When VMoCo$_6$ intermetallic (P4/mmm, no. 123) is calculated with r2SCAN + SOC, the orbital moments (spins along c, V) is -0.009 μB and the orbital moments (spins along a, V) is -0.010 μB. When Mn$_6$CoRu intermetallic (Cmmm, no. 65) is calculated with r2SCAN + SOC, the orbital moments (spins along a, Co) is 0.050 μB and the orbital moments (spins along b, Co) is 0.047 μB. We ran r2SCAN + SOC on Sr2YGaCr2O7 (Ima2) and found that its orbital moments (spins along a, Cr) is -0.025 μB. When Ti$_2$Co$_3$Pt$_3$ intermetallic (Pmmm, no. 47) is calculated with r2SCAN + SOC, the orbital moments (spins along a, Ti) is -0.008 μB. When LaCo$_2$Al$_3$ intermetallic (Cmcm, no. 63) is calculated with r2SCAN + SOC, the orbital moments (spins along a, Co) is 0.064 μB and the orbital moments (spins along b, Co) is 0.067 μB. We ran r2SCAN + SOC on L21 InMnPd$_2$ and found that its orbital moments (spins along a, Pd) is 0.009 μB and its orbital moments (spins along a, Mn) is 0.007 μB. We ran r2SCAN + SOC on Li2VI4 (Cmmm) and found that its orbital moments (spins along a, V) is 0.021 μB. When the titanium iron silicide Ti$_2$Fe$_3$Si$_4$ (Cmce, no. 64) is calculated with r2SCAN + SOC, the orbital moments (spins along a, Ti) is 0.003 μB. When CoN (F-43m) is calculated with r2SCAN + SOC, the orbital moments (spins along c, Co) is 0.038 μB. When the francium lithium chromium fluoride Fr$_2$LiCrF$_6$ (P$\bar{3}$m1, no. 164) is calculated with r2SCAN + SOC, the orbital moments (spins along c, Cr) is -0.024 μB and the orbital moments (spins along a, Cr) is -0.025 μB. When Sc$_3$FeRh$_4$ intermetallic (P4/mmm, no. 123) is calculated with r2SCAN + SOC, the orbital moments (spins along c, Fe) is 0.060 μB. When CrRhAs (P-62m) is calculated with r2SCAN + SOC, the orbital moments (spins along c, Rh) is 0.004 μB. We ran r2SCAN + SOC on TaMnFeAl intermetallic (F$\bar{4}$3m, no. 216) and found that its orbital moments (spins along a, Ta) is -0.039 μB, its orbital moments (spins along a, Fe) is 0.073 μB and its orbital moments (spins along a, Al) is 0.003 μB. We ran r2SCAN + SOC on CeMg$_2$Ni$_9$ intermetallic (R$\bar{3}$m, no. 166) and found that its orbital moments (spins along c, Ce) is -0.143 μB and its orbital moments (spins along a, Ce) is -0.135 μB. We ran r2SCAN + SOC on Cs2CeFe2O6 (R-3m) and found that its orbital moments (spins along [0.50 1 −0.02], Ce) is -0.021 μB. We ran r2SCAN + SOC on the manganese chromium hafnium sulfide MnCr$_2$HfS$_6$ (R3, no. 146) and found that its orbital moments (spins along a, Hf) is -0.004 μB. We ran r2SCAN + SOC on Ti$_3$Co$_2$Ir intermetallic (P4/mmm, no. 123) and found that its orbital moments (spins along c, Co) is 0.042 μB, its orbital moments (spins along c, Ir) is -0.005 μB and its orbital moments (spins along a, Co) is 0.039 μB. We ran r2SCAN + SOC on Co2Ni5Pd2 (C2/m) and found that its orbital moments (spins along b, Co) is 0.076 μB. When HfMnRh2 (P4/mmm) is calculated with r2SCAN + SOC, the orbital moments (spins along a, Hf) is -0.006 μB. When VFeCoRu intermetallic (Pmmm, no. 47) is calculated with r2SCAN + SOC, the orbital moments (spins along b, Co) is 0.054 μB and the orbital moments (spins along a, Co) is 0.058 μB. We ran r2SCAN + SOC on the magnesium manganese ruthenium carbide MgMn$_2$RuC (P4/mmm, no. 123) and found that its orbital moments (spins along c, C) is -0.003 μB and its orbital moments (spins along a, C) is 0.001 μB. We ran r2SCAN + SOC on VKAsI$_6$ (P312, no. 149) and found that its orbital moments (spins along [120], V) is 0.011 μB. We ran r2SCAN + SOC on ZrVAs (I4/mmm) and found that its orbital moments (spins along c, V) is -0.017 μB and its orbital moments (spins along a, V) is -0.013 μB. We ran r2SCAN + SOC on the cerium iron iodide CeFeI$_6$ (P$\bar{3}$1m, no. 162) and found that its orbital moments (spins along [0.03 0 1], Ce) is -0.086 μB, its orbital moments (spins along [0.03 0 1], Fe) is 0.070 μB, its orbital moments (spins along [0.03 0 1], I) is 0.007 μB, its orbital moments (spins along [1 0 −0.03], Ce) is -0.140 μB, its orbital moments (spins along [1 0 −0.03], Fe) is 0.088 μB and its orbital moments (spins along [1 0 −0.03], I) is 0.009 μB. We ran r2SCAN + SOC on BaMnO2Se (Cmcm) and found that its orbital moments (spins along a, Mn) is 0.004 μB, its orbital moments (spins along a, O) is 0.002 μB and its orbital moments (spins along a, Se) is 0.020 μB. When Zr$_2$VAg intermetallic (P4/mmm, no. 123) is calculated with r2SCAN + SOC, the orbital moments (spins along c, V) is -0.044 μB and the orbital moments (spins along a, V) is -0.036 μB. When Ni7Pt (Fm-3m) is calculated with r2SCAN + SOC, the orbital moments (spins along a, Pt) is 0.065 μB.